First-principles data

1. Al6CoCu2Ni (P3m1): PBEsol cell volume V (10 atoms) 138.9 Å³, volume per atom 13.89 Å³